Ta2WN3 (P3)
functional: MACE-MPA-0 (machine-learned potential)
volume of the conventional unit cell: 132.3 Å³
number of formula units Z: 2

orthorhombic Lu2RhIr (Amm2)
functional: DFT (r2SCAN)
volume of the conventional unit cell: 158.7 Å³
number of formula units Z: 2

Sc4Ir2Zn (C2/m)
functional: PET-OMat-S (machine-learned potential)
volume of the conventional unit cell: 270.4 Å³
number of formula units Z: 2

sulvanite Cu3VS4
functional: optB88-vdW
volume of the conventional unit cell (8 atoms): 157.6 Å³
volume per atom: 19.70 Å³

Sc5IrZn4 (P4/mmm)
functional: DFT (r2SCAN)
volume of the conventional unit cell: 180.6 Å³
number of formula units Z: 1
volume per atom: 18.06 Å³

monoclinic Ti4CO (P2/m)
functional: DFT-PBEsol
volume of the conventional unit cell: 73.79 Å³
number of atoms in the cell: 6

orthorhombic ZrTiSi2 (Pmn2_1)
functional: DFT-PBE
volume of the conventional unit cell: 130.8 Å³
number of formula units Z: 2

HgZnS2 (Pmc21)
functional: Stillinger-Weber (force field)
volume of the conventional unit cell: 178.4 Å³
number of formula units Z: 2

monoclinic C2H4N4 (P2_1/c)
functional: rVV10
volume of the conventional unit cell: 413.6 Å³
number of formula units Z: 4

rhombohedral Ga2Al2NAs3 (R3m)
functional: GFN1-xTB (tight binding)
volume of the conventional unit cell (hexagonal axes, Z = 3): 482.8 Å³

tetragonal K3BaMgSi (P4/nmm)
functional: DFT (r2SCAN)
volume of the conventional unit cell (12 atoms): 625.3 Å³

triclinic Ag5Sn2 (P-1)
functional: DFT-PBEsol
volume of the conventional unit cell (Z = 1): 131.0 Å³
volume per atom: 18.71 Å³

monoclinic TaMo3S7Te (Cm)
functional: vdW-DF-cx
volume of the conventional unit cell: 453.8 Å³
number of formula units Z: 2

trigonal MgZnBe4N4 (P-3m1)
functional: DFT (r2SCAN)
volume of the conventional unit cell: 76.20 Å³
number of atoms in the cell: 10

C54 TiSi2 (Fddd)
functional: SCAN+rVV10
volume of the conventional unit cell (24 atoms): 334.7 Å³

LiSc2NbO6 (Pm)
functional: DFT-PBEsol
volume of the conventional unit cell: 135.3 Å³
number of formula units Z: 1